DFT results

| crystal | space group | functional | remark | dominant facet family's share of the equilibrium crystal shape (ECS) area [%] |
|---|---|---|---|---|
| LaAg5Cd7 | Imm2 | r2SCAN+rVV10 | 26% if the elements aren't told apart | 13 |